Computed values

| crystal | space group | functional | unit cell volume [Å³] | number of formula units Z |
|---|---|---|---|---|
| orthorhombic MgAg2I4 | No. 65 | r2SCAN meta-GGA | 452.0 | 2 |